Simulation summary

According to GGA-PBEsol, Na2LaSiO4F (I4/mcm) has a total magnetic moment of 0.00 μB/formula unit.
According to HSE, Fe$_4$Ir (I4/m) has a net magnetic moment of 12.41 μB/formula unit.
At the BEEF-vdW level, AcIrGaSn$_2$ (P4/nmm) shows a net moment per formula unit of 0.00 μB.
According to HSE06+D3, HfSe$_3$ (P2$_1$/m) has a net magnetic moment per formula unit of 0.00 μB.
According to HSE, Zr$_3$TiNb$_4$O$_{12}$N$_4$ (P1) has a net magnetic moment per formula unit of 0.00 μB.
According to r²SCAN, ZrVAl$_6$ (P4/mmm) has a total spin moment of 0.13 μB/formula unit.
At the r²SCAN level, LiSbP2S6 (#146) shows a total magnetic moment of 0.00 μB/formula unit.
According to r2SCAN+U, La$_2$CeO$_4$S (R-3m) has a total spin moment of 0.00 μB/formula unit.
At the GGA-PBE level, Heusler Rh$_2$MnSn (remark: other calculations of this phase find no net moment) shows a total magnetic moment of 4.76 μB/formula unit.
According to r2SCAN+rVV10, Hg3Au2S4 (C2/c) has a total magnetic moment of 0.00 μB/formula unit.
At the HSE level, Li$_3$SbSe$_4$ (I-42m) shows a magnetic moment per formula unit of 0.00 μB.
According to rVV10, Sc$_2$ZrTiAg$_8$ (I4/mmm) (remark: another spin order may be lower) has a total magnetic moment of 1.01 μB/formula unit.
At the r²SCAN level, PdPt$_3$Cu$_2$ (P-3m1) shows a magnetic moment per formula unit of 0.54 μB.
According to r2SCAN+D4, P$_4$S$_3$I$_2$ (P2$_1$/m) has a net magnetic moment of 0.00 μB per formula unit.
According to GGA-PBE, CoNiCu (I4mm) (remark: another spin order may be lower) has a magnetic moment per formula unit of 2.18 μB.
According to r²SCAN, ScMn4Al8 (I4/mmm) has a magnetic moment of 0.00 μB per formula unit.